Simulation summary

crystal  symmetry  method  result
Ba2SeH2  I4/mmm  HSE  unit cell volume (10 atoms) 242.5 Å³
Ta4WMo3  Pmmm, #47  MACE-MPA-0 (machine-learned potential)  volume of the conventional unit cell 135.5 Å³; number of formula units Z 1
Rb2Li2PtO4  C2/m, #12  GGA-PBEsol  volume of the conventional unit cell 230.5 Å³; number of formula units Z 2
Ga3As2Sb  Imm2, #44  GGA-PBEsol  unit-cell volume 297.3 Å³; number of atoms in the cell 12